Q: What does r2SCAN meta-GGA give for RbCuVN2 (space group P-4m2) (remark: another spin order may be lower)?
A: The net magnetic moment per formula unit is 1.0 μB.

Task: estimate the PBEsol+SOC result for NiGaO3 (space group P63/mmc) (remark: another spin order may be lower).
Answer: net magnetic moment per formula unit 1.0 μB

Task: estimate the DFT (PBE) result for CuCo7 (space group Cmm2) (remark: another spin order may be lower).
Answer: net magnetic moment per formula unit 11.74 μB

Q: What does r2SCAN+rVV10 give for PbB2O3F2 (space group P31m)?
A: The net magnetic moment per formula unit is 0.00 μB.

Q: What does DFT (PBEsol) give for KTlInTiCl6 (space group R3) (remark: another spin order may be lower)?
A: The net magnetic moment per formula unit is 1.0 μB.

Q: What does r2SCAN+rVV10 give for Cd5TeS4 (space group I-4)?
A: The net magnetic moment per formula unit is 0.00 μB.

Task: estimate the HSEsol result for InNbO3 (space group R-3).
Answer: net magnetic moment per formula unit 0.00 μB

Task: estimate the HSE06 hybrid DFT result for CuSbTeS (space group P3m1).
Answer: net magnetic moment per formula unit 0.00 μB

Q: What does vdW-DF3-opt2 give for WOSCl2 (space group Imm2)?
A: The net magnetic moment per formula unit is 0.00 μB.

Q: What does r2SCAN+D4 give for NH4PCl4 (space group P21)?
A: The net magnetic moment per formula unit is 0.00 μB.

Q: What does vdW-DF-cx give for La4Te3I2 (space group P-3m1)?
A: The net magnetic moment per formula unit is 0.00 μB.

Task: estimate the HSE06 hybrid DFT result for NiTiO3 (space group R32) (remark: not the ground state).
Answer: net magnetic moment per formula unit 2.0 μB

Q: What does rev-vdW-DF2 give for PbSb2Te4 (space group R-3m)?
A: The net magnetic moment per formula unit is 0.00 μB.

Task: estimate the r2SCAN+rVV10 result for Cs2HgO2 (space group I4/mmm).
Answer: net magnetic moment per formula unit 0.00 μB

Q: What does r2SCAN meta-GGA give for Zr2N (space group P-3m1) (remark: the magnetic order is undecided)?
A: The net magnetic moment per formula unit is 0.53 μB.

Task: estimate the DFT (PBEsol) result for Sr2CoSbO6 (space group I4/m) (remark: not the ground state).
Answer: net magnetic moment per formula unit 3.19 μB

Task: estimate the r2SCAN meta-GGA result for KBaLaWO6 (space group F-43m).
Answer: net magnetic moment per formula unit 0.00 μB

Task: estimate the r2SCAN meta-GGA result for CoPtZnGa (space group F-43m).
Answer: net magnetic moment per formula unit 0.00 μB

Q: What does r2SCAN meta-GGA give for BaLa2PdO5 (space group P4/mbm)?
A: The net magnetic moment per formula unit is 0.00 μB.

Q: What does r2SCAN meta-GGA give for Ta4NbS8 (space group P63/mmc)?
A: The net magnetic moment per formula unit is 1.52 μB.

Q: What does HSE06 hybrid DFT give for Ba2TbSbO6 (space group Fm-3m) (remark: other calculations of this phase find no net moment)?
A: The net magnetic moment per formula unit is 6.0 μB.

Q: What does r2SCAN meta-GGA give for ZnNbN (space group Cm)?
A: The net magnetic moment per formula unit is 0.00 μB.

Task: estimate the r2SCAN meta-GGA result for CaMg2Ga2N4 (space group C2/m).
Answer: net magnetic moment per formula unit 0.00 μB

Task: estimate the HSE06+D3 result for TiOCl2 (space group P63/mmc).
Answer: net magnetic moment per formula unit 0.00 μB